Computed values

CaTe₂ (calcium telluride) (I4/mcm, tetragonal) / PET-OMAD-S (machine-learned potential) / modulus of rigidity (Hill average) 24.62 GPa / Young's modulus E in the Hill approximation 61.15 GPa / single-crystal elastic constant C11 73.70 GPa / single-crystal elastic constant C12 41.51 GPa / single-crystal elastic constant C13 20.53 GPa / single-crystal elastic constant C33 54.28 GPa
La₄AgAuGe₄ (lanthanum silver gold germanide) (Cm, monoclinic) / PET-OMAD-S (machine-learned potential) / modulus of rigidity (Hill average) 27.23 GPa / Young's modulus E in the Hill approximation 71.52 GPa / Poisson's ratio (Voigt–Reuss–Hill average) 0.313 / longitudinal sound speed in the polycrystalline material 3.565 km s⁻¹ / transverse acoustic velocity vT in polycrystalline form 1.859 km s⁻¹ / Debye temperature (elastic) 213.9 K
Gd₃C (gadolinium carbide) (Immm, orthorhombic) / PET-OMat-S (machine-learned potential) / modulus of rigidity (Hill average) 23.60 GPa / Young's modulus E in the Hill approximation 59.87 GPa / Poisson's ratio (Voigt–Reuss–Hill average) 0.268 / longitudinal sound speed in the polycrystalline material 3.126 km s⁻¹ / transverse acoustic velocity vT in polycrystalline form 1.760 km s⁻¹ / Debye temperature (elastic) 195.9 K
Zr6Al2GaN3 (C2/m) / PET-OMat-S (machine-learned potential) / modulus of rigidity (Hill average) 61.94 GPa / Young's modulus E in the Hill approximation 159.0 GPa / highest phonon frequency at q = 0 for the cell used in the calculation 507.0 1/cm / ΔH_mix relative to Zr₂GaN (R3̄m) and Zr₂AlN (R3̄m) 4.830 meV/atom / Poisson's ratio (Voigt–Reuss–Hill average) 0.284 / longitudinal sound speed in the polycrystalline material 5.856 km s⁻¹
Ca₂ZnGe (calcium zinc germanide) (Fm3̄m, cubic) / r2SCAN / modulus of rigidity (Hill average) 34.04 GPa / Young's modulus E in the Hill approximation 80.95 GPa / single-crystal elastic constant C11 81.05 GPa / single-crystal elastic constant C12 24.56 GPa / single-crystal elastic constant C44 38.56 GPa / Poisson's ratio (Voigt–Reuss–Hill average) 0.189
SnSi₅ (tin silicide) (P2/m, monoclinic) / r2SCAN / modulus of rigidity (Hill average) 58.23 GPa / Young's modulus E in the Hill approximation 141.9 GPa / Poisson's ratio (Voigt–Reuss–Hill average) 0.218 / Vickers hardness (empirical model) 8.793 GPa / longitudinal sound speed in the polycrystalline material 7.072 km s⁻¹ / transverse acoustic velocity vT in polycrystalline form 4.244 km s⁻¹
Ag₂AlGaS₄ (silver aluminum gallium sulfide) (P222₁, orthorhombic), superlattice with a 2 + 2 repeat / PET-OMAD-S+D3(BJ) (machine-learned potential) / modulus of rigidity (Hill average) 16.02 GPa / Young's modulus E in the Hill approximation 44.91 GPa / Poisson's ratio (Voigt–Reuss–Hill average) 0.402 / longitudinal sound speed in the polycrystalline material 4.636 km s⁻¹ / transverse acoustic velocity vT in polycrystalline form 1.880 km s⁻¹ / Debye temperature (elastic) 232.8 K
Ba-Pd-Bi compound BaPdBi₂ (Cmcm, orthorhombic) / PET-MAD-S 1.6 (machine-learned potential) / modulus of rigidity (Hill average) 16.97 GPa / Young's modulus E in the Hill approximation 45.88 GPa / Poisson's ratio (Voigt–Reuss–Hill average) 0.351 / longitudinal sound speed in the polycrystalline material 2.897 km s⁻¹ / transverse acoustic velocity vT in polycrystalline form 1.387 km s⁻¹ / Debye temperature (elastic) 147.6 K
BaSrAuO₂I (C2/m, monoclinic) / MACE-MPA-0 (machine-learned potential) / modulus of rigidity (Hill average) 12.03 GPa / Young's modulus E in the Hill approximation 32.88 GPa / highest phonon frequency at q = 0 for the cell used in the calculation 520.4 1/cm / ΔH_mix relative to Ba₂AuO₂I (R3̄m) and Sr₂AuO₂I (R3̄m) 6.207 meV/atom / Poisson's ratio (Voigt–Reuss–Hill average) 0.366 / longitudinal sound speed in the polycrystalline material 3.136 km s⁻¹
Ca₂ZnAsSb (Cmc2₁, orthorhombic) / PET-OMAD-S (machine-learned potential) / modulus of rigidity (Hill average) 29.73 GPa / Young's modulus E in the Hill approximation 73.07 GPa / Poisson's ratio (Voigt–Reuss–Hill average) 0.229 / longitudinal sound speed in the polycrystalline material 4.291 km s⁻¹ / transverse acoustic velocity vT in polycrystalline form 2.545 km s⁻¹ / Debye temperature (elastic) 287.9 K
Au₂ZnGe (gold zinc germanide) (Fm3̄m, cubic) / MACE-MPA-0 (machine-learned potential) / modulus of rigidity (Hill average) 0.97 GPa / Young's modulus E in the Hill approximation 2.91 GPa / single-crystal elastic constant C11 96.52 GPa / single-crystal elastic constant C12 95.21 GPa / single-crystal elastic constant C44 1.27 GPa / Poisson's ratio (Voigt–Reuss–Hill average) 0.495
Pd-Pt-Cu compound Pd₃Pt₃Cu₂ (Immm, orthorhombic) / PET-OMat-S (machine-learned potential) / modulus of rigidity (Hill average) 57.41 GPa / Young's modulus E in the Hill approximation 156.2 GPa / highest phonon frequency at q = 0 for the cell used in the calculation 220.9 1/cm / ΔH_mix relative to Pt₃Cu (P4/mmm) and Pd₃Cu (P4/mmm) -16.68 meV/atom / Poisson's ratio (Voigt–Reuss–Hill average) 0.360 / longitudinal sound speed in the polycrystalline material 4.227 km s⁻¹
Sb₄S₃SeTe₂ (R3m, rhombohedral) / r2SCAN+D3(BJ) / modulus of rigidity (Hill average) 20.27 GPa / Young's modulus E in the Hill approximation 51.10 GPa / single-crystal elastic constant C11 85.02 GPa / single-crystal elastic constant C12 33.45 GPa
ZrSe2 (C2/m) / PBEsol / modulus of rigidity (Hill average) 29.78 GPa / Young's modulus E in the Hill approximation 72.82 GPa / Poisson's ratio (Voigt–Reuss–Hill average) 0.223 / longitudinal sound speed in the polycrystalline material 3.874 km s⁻¹ / transverse acoustic velocity vT in polycrystalline form 2.314 km s⁻¹
Cu3Au-type PtCu₃ / PET-OMAD-S (machine-learned potential) / modulus of rigidity (Hill average) 59.77 GPa / Young's modulus E in the Hill approximation 161.8 GPa / single-crystal elastic constant C11 226.8 GPa / single-crystal elastic constant C12 163.6 GPa / single-crystal elastic constant C44 91.45 GPa / Poisson's ratio (Voigt–Reuss–Hill average) 0.354
Al₂NP (P3m1, trigonal) / vdW-DF2 / modulus of rigidity (Hill average) 63.86 GPa / Young's modulus E in the Hill approximation 158.4 GPa / single-crystal elastic constant C11 183.9 GPa / single-crystal elastic constant C12 55.04 GPa / single-crystal elastic constant C13 53.09 GPa